In the lab, SiO2 (hexagonal quartz-like) shows a density of 2.65 g/cm³. In the lab, SiO2 (α-quartz, P3121) shows a cohesive energy of 6.3861 eV per atom (0 K). When SiO2 (space group #113) is calculated with r²SCAN, the D_calc is 1.70 g/cm3, the formation energy ΔEcp relative to the most competing phases is 35 meV per atom and the cohesive energy is 6.44 eV atom⁻¹.
When Hf4Mo3Mn5 (space group #187) is calculated with GGA-PBEsol, the D_calc is 11.68 g/cm3 and the density of states at the Fermi level is 1.00 per eV per atom.
We ran r2SCAN+rVV10 on RbGaTe2 (space group #140) and found that its D_calc is 5.08 g/cm3 and its cohesive energy is 3.06 eV atom⁻¹.
When HfO (space group P-62m) (no spin) is calculated with r²SCAN, the D_calc is 12.98 g/cm3, the cohesive energy is 7.39 eV atom⁻¹ and the density of states at the Fermi level is 0.009 per eV per atom.
When MgCu6Al6 (space group #71) is calculated with r²SCAN, the D_calc is 5.22 g/cm3, the formation energy ΔEcp relative to the most competing phases is 23 meV per atom, the cohesive energy is 3.81 eV atom⁻¹ and the density of states at the Fermi level is 0.28 per eV per atom.
We ran r²SCAN on BaAg4O3 (space group Pbcm) and found that its D_calc is 7.07 g/cm3, its formation energy ΔEcp relative to the most competing phases is 29 meV per atom and its cohesive energy is 3.60 eV atom⁻¹.
When amorphous Ge18As5Te40S37 is calculated with r2SCAN+rVV10 (remark: a learned potential made the glass; the alloy has partly unmixed), the material density is 4.24 g/cm3.
We ran r²SCAN on CuRuO3 (space group #2) and found that its D_calc is 6.46 g/cm3.